Computed values

Ba2LaAs2Cl (No. 164) was studied in r²SCAN, where its strongest IR peak position equals 119 1/cm, its IIR of the most intense line equals 1137 km/mol per formula unit, its total IR intensity per unit volume equals 9.43 km/mol per Å³, its strength of the most intense infrared absorption line normalised to the summed strength of all lines equals 59 % and its highest Γ-point phonon frequency without LO–TO splitting equals 175 1/cm.